Computed values

rhombohedral Ni9Zn2Zr [R-3m]
functional: DFT (r2SCAN)
electric field gradient (EFG) V_zz at zirconium nuclei: 8.87 ×10²¹ V/m²
η of the EFG at Zr: 0.00
absolute value of eQV_zz/h at the zirconium nucleus: 37.7 MHz
frequency of the uppermost Zr NQR line: 11.3 MHz
electric field gradient (EFG) V_zz at zinc nuclei: -0.19 ×10²¹ V/m²
η of the EFG at Zn: 0.00

rhombohedral Ag2MgZn9 [R-3m]
functional: DFT (r2SCAN)
electric field gradient (EFG) V_zz at magnesium nuclei: 1.17 ×10²¹ V/m²
η of the EFG at Mg: 0.00
absolute value of eQV_zz/h at the magnesium nucleus: 5.62 MHz
frequency of the uppermost Mg NQR line: 1.69 MHz

tetragonal MgNiPt2 [P4/mmm]
functional: DFT (r2SCAN)
electric field gradient (EFG) V_zz at magnesium nuclei: -0.04 ×10²¹ V/m²
η of the EFG at Mg: 0.00
absolute value of eQV_zz/h at the magnesium nucleus: 0.212 MHz
frequency of the uppermost Mg NQR line: 0.063 MHz
electric field gradient (EFG) V_zz at nickel nuclei: 6.01 ×10²¹ V/m²
η of the EFG at Ni: 0.00

Ca3ZnGa2 [P4/mmm]
functional: DFT (r2SCAN)
electric field gradient (EFG) V_zz at gallium nuclei: -0.86 ×10²¹ V/m²
η of the EFG at Ga: 0.00
absolute value of eQV_zz/h at the gallium nucleus: 3.57 MHz
frequency of the uppermost Ga NQR line: 1.78 MHz

orthorhombic Al2Ti2V [Amm2]
functional: DFT (r2SCAN)
electric field gradient (EFG) V_zz at vanadium nuclei: 0.96 ×10²¹ V/m²
η of the EFG at V: 0.25
absolute value of eQV_zz/h at the vanadium nucleus: 1.20 MHz
frequency of the uppermost V NQR line: 0.256 MHz

orthorhombic AgBr4CaNa [Imma]
functional: r²SCAN+rVV10
electric field gradient (EFG) V_zz at calcium nuclei: -1.00 ×10²¹ V/m²
η of the EFG at Ca: 0.70
absolute value of eQV_zz/h at the calcium nucleus: 0.983 MHz
frequency of the uppermost Ca NQR line: 0.200 MHz

tetragonal Al2CuNiPt2Ti2 [P-4m2]
functional: DFT (r2SCAN)
electric field gradient (EFG) V_zz at aluminum nuclei: 0.36 ×10²¹ V/m²
absolute value of eQV_zz/h at the aluminum nucleus: 1.27 MHz
frequency of the uppermost Al NQR line: 0.380 MHz

ZrNb3C4 [Cmmm]
functional: DFT (r2SCAN)
electric field gradient (EFG) V_zz at zirconium nuclei: -0.77 ×10²¹ V/m²
η of the EFG at Zr: 0.09
absolute value of eQV_zz/h at the zirconium nucleus: 3.29 MHz
frequency of the uppermost Zr NQR line: 0.987 MHz

cubic Ba2CeO6Ru [Fm-3m]
functional: DFT (r2SCAN)
electric field gradient (EFG) V_zz at barium nuclei: -1.78 ×10²¹ V/m²
η of the EFG at Ba: 0.00
absolute value of eQV_zz/h at the barium nucleus: 10.2 MHz
frequency of the uppermost Ba NQR line: 5.09 MHz
electric field gradient (EFG) V_zz at ruthenium nuclei: -15.0 ×10²¹ V/m²
η of the EFG at Ru: 0.00

orthorhombic Cs2NaSe4Ta [Fddd]
functional: r²SCAN+rVV10
electric field gradient (EFG) V_zz at cesium nuclei: 4.86 ×10²¹ V/m²
η of the EFG at Cs: 0.47
absolute value of eQV_zz/h at the cesium nucleus: 0.403 MHz
frequency of the uppermost Cs NQR line: 0.084 MHz
electric field gradient (EFG) V_zz at sodium nuclei: -1.10 ×10²¹ V/m²
η of the EFG at Na: 0.12

hexagonal CaNiSi2 [P6_3/mmc]
functional: DFT (r2SCAN)
electric field gradient (EFG) V_zz at calcium nuclei: 0.38 ×10²¹ V/m²
η of the EFG at Ca: 0.00
absolute value of eQV_zz/h at the calcium nucleus: 0.371 MHz
frequency of the uppermost Ca NQR line: 0.079 MHz
electric field gradient (EFG) V_zz at silicon nuclei: 1.10 ×10²¹ V/m²
η of the EFG at Si: 0.00

monoclinic Au2Mg2Pd3 [C2/m]
functional: DFT (r2SCAN)
electric field gradient (EFG) V_zz at magnesium nuclei: 0.55 ×10²¹ V/m²
η of the EFG at Mg: 0.33
absolute value of eQV_zz/h at the magnesium nucleus: 2.62 MHz
frequency of the uppermost Mg NQR line: 0.772 MHz

orthorhombic CCo2GaSc [Cmcm]
functional: DFT (r2SCAN)
electric field gradient (EFG) V_zz at scandium nuclei: -0.82 ×10²¹ V/m²
η of the EFG at Sc: 0.67
absolute value of eQV_zz/h at the scandium nucleus: 4.34 MHz
frequency of the uppermost Sc NQR line: 0.885 MHz
electric field gradient (EFG) V_zz at cobalt nuclei: 5.18 ×10²¹ V/m²
η of the EFG at Co: 0.65

monoclinic AgAuCu2Pd [C2/m]
functional: DFT (r2SCAN)
electric field gradient (EFG) V_zz at palladium nuclei: -1.35 ×10²¹ V/m²
η of the EFG at Pd: 0.48
absolute value of eQV_zz/h at the palladium nucleus: 21.5 MHz
frequency of the uppermost Pd NQR line: 6.19 MHz
electric field gradient (EFG) V_zz at silver nuclei: 1.47 ×10²¹ V/m²
η of the EFG at Ag: 0.47

cubic GeNi2Zn3 [Fd-3m]
functional: DFT (r2SCAN)
electric field gradient (EFG) V_zz at nickel nuclei: -3.12 ×10²¹ V/m²
η of the EFG at Ni: 0.00
absolute value of eQV_zz/h at the nickel nucleus: 12.2 MHz
frequency of the uppermost Ni NQR line: 6.12 MHz
electric field gradient (EFG) V_zz at zinc nuclei: -5.96 ×10²¹ V/m²
η of the EFG at Zn: 0.22

ScMo4 [I4/m]
functional: DFT (r2SCAN)
electric field gradient (EFG) V_zz at scandium nuclei: 1.11 ×10²¹ V/m²
η of the EFG at Sc: 0.00
absolute value of eQV_zz/h at the scandium nucleus: 5.89 MHz
frequency of the uppermost Sc NQR line: 1.26 MHz
electric field gradient (EFG) V_zz at molybdenum nuclei: 4.62 ×10²¹ V/m²
η of the EFG at Mo: 0.71

monoclinic Br6LiTlZn2 [C2/c]
functional: r²SCAN+rVV10
electric field gradient (EFG) V_zz at zinc nuclei: 1.86 ×10²¹ V/m²
η of the EFG at Zn: 0.99
absolute value of eQV_zz/h at the zinc nucleus: 5.48 MHz
frequency of the uppermost Zn NQR line: 1.45 MHz

hexagonal Ni11Sc3Si4 [P6_3/mmc]
functional: DFT (r2SCAN)
electric field gradient (EFG) V_zz at scandium nuclei: -0.73 ×10²¹ V/m²
η of the EFG at Sc: 0.91
absolute value of eQV_zz/h at the scandium nucleus: 3.88 MHz
frequency of the uppermost Sc NQR line: 0.757 MHz

Ba5TaN4F2 [Amm2]
functional: DFT (r2SCAN)
electric field gradient (EFG) V_zz at tantalum nuclei: 0.59 ×10²¹ V/m²
η of the EFG at Ta: 0.82
absolute value of eQV_zz/h at the tantalum nucleus: 45.0 MHz
frequency of the uppermost Ta NQR line: 8.95 MHz
electric field gradient (EFG) V_zz at fluorine nuclei: -1.55 ×10²¹ V/m²
η of the EFG at F: 0.38

tetragonal Ga8Zn [I4/mmm]
functional: DFT (r2SCAN)
electric field gradient (EFG) V_zz at zinc nuclei: -3.13 ×10²¹ V/m²
η of the EFG at Zn: 0.00
absolute value of eQV_zz/h at the zinc nucleus: 9.23 MHz
frequency of the uppermost Zn NQR line: 2.77 MHz

tetragonal Cd11Eu [I4_1/amd]
functional: DFT (r2SCAN)
electric field gradient (EFG) V_zz at europium nuclei: -1.03 ×10²¹ V/m²
η of the EFG at Eu: 0.00
absolute value of eQV_zz/h at the europium nucleus: 22.5 MHz
frequency of the uppermost Eu NQR line: 6.74 MHz

monoclinic GaPSe4 [P2_1/c]
functional: r²SCAN+rVV10
electric field gradient (EFG) V_zz at gallium nuclei: 2.45 ×10²¹ V/m²
η of the EFG at Ga: 0.57
absolute value of eQV_zz/h at the gallium nucleus: 10.1 MHz
frequency of the uppermost Ga NQR line: 5.35 MHz
electric field gradient (EFG) V_zz at phosphorus nuclei: 0.33 ×10²¹ V/m²
η of the EFG at P: 0.90

cubic AtSeTa [F-43m]
functional: r²SCAN+rVV10
electric field gradient (EFG) V_zz at astatine nuclei: -37.7 ×10²¹ V/m²
η of the EFG at At: 0.07

monoclinic CCoLa4 [P2/m]
functional: r²SCAN+rVV10
electric field gradient (EFG) V_zz at cobalt nuclei: 10.6 ×10²¹ V/m²
η of the EFG at Co: 0.21
absolute value of eQV_zz/h at the cobalt nucleus: 107 MHz
frequency of the uppermost Co NQR line: 22.9 MHz
electric field gradient (EFG) V_zz at carbon nuclei: -1.33 ×10²¹ V/m²
η of the EFG at C: 0.05

monoclinic C5H13NO [P2_1/c]
functional: r²SCAN+rVV10
electric field gradient (EFG) V_zz at oxygen nuclei: -11.1 ×10²¹ V/m²
η of the EFG at O: 0.93
absolute value of eQV_zz/h at the oxygen nucleus: 6.88 MHz
frequency of the uppermost O NQR line: 1.84 MHz
electric field gradient (EFG) V_zz at nitrogen nuclei: -8.28 ×10²¹ V/m²
η of the EFG at N: 0.28

Sc2AsSe [Pmmn]
functional: DFT (r2SCAN)
electric field gradient (EFG) V_zz at arsenic nuclei: 2.36 ×10²¹ V/m²
η of the EFG at As: 0.11
absolute value of eQV_zz/h at the arsenic nucleus: 17.8 MHz
frequency of the uppermost As NQR line: 8.89 MHz
electric field gradient (EFG) V_zz at selenium nuclei: -1.06 ×10²¹ V/m²
η of the EFG at Se: 0.14

tetragonal BaSbSn [P4/nmm]
functional: r²SCAN+rVV10
electric field gradient (EFG) V_zz at barium nuclei: 8.50 ×10²¹ V/m²
η of the EFG at Ba: 0.00
absolute value of eQV_zz/h at the barium nucleus: 48.5 MHz
frequency of the uppermost Ba NQR line: 24.2 MHz
electric field gradient (EFG) V_zz at tin nuclei: -22.5 ×10²¹ V/m²
η of the EFG at Sn: 0.00

orthorhombic LiNaTe [Pnma]
functional: r²SCAN+rVV10
electric field gradient (EFG) V_zz at sodium nuclei: 0.28 ×10²¹ V/m²
η of the EFG at Na: 0.13
absolute value of eQV_zz/h at the sodium nucleus: 0.714 MHz
frequency of the uppermost Na NQR line: 0.358 MHz
electric field gradient (EFG) V_zz at lithium nuclei: 0.012 ×10²¹ V/m²
η of the EFG at Li: 0.48

orthorhombic scandium digermanide [Cmcm]
functional: DFT (r2SCAN)
electric field gradient (EFG) V_zz at scandium nuclei: -0.64 ×10²¹ V/m²
η of the EFG at Sc: 0.73
absolute value of eQV_zz/h at the scandium nucleus: 3.40 MHz
frequency of the uppermost Sc NQR line: 0.688 MHz

CaY2PtO6 [P21/c]
functional: DFT (r2SCAN)
electric field gradient (EFG) V_zz at calcium nuclei: -2.30 ×10²¹ V/m²
η of the EFG at Ca: 0.79
absolute value of eQV_zz/h at the calcium nucleus: 2.26 MHz
frequency of the uppermost Ca NQR line: 0.453 MHz
electric field gradient (EFG) V_zz at yttrium nuclei: -10.9 ×10²¹ V/m²
η of the EFG at Y: 0.68

Cs6SI4 [R-3c]
functional: r²SCAN+rVV10
electric field gradient (EFG) V_zz at cesium nuclei: -7.37 ×10²¹ V/m²
η of the EFG at Cs: 0.42
absolute value of eQV_zz/h at the cesium nucleus: 0.611 MHz
frequency of the uppermost Cs NQR line: 0.129 MHz
electric field gradient (EFG) V_zz at sulfur nuclei: -0.069 ×10²¹ V/m²
η of the EFG at S: 0.00

orthorhombic Ba2InRh2 [Immm]
functional: DFT (r2SCAN)
electric field gradient (EFG) V_zz at indium nuclei: 17.3 ×10²¹ V/m²
η of the EFG at In: 0.42
absolute value of eQV_zz/h at the indium nucleus: 324 MHz
frequency of the uppermost In NQR line: 53.2 MHz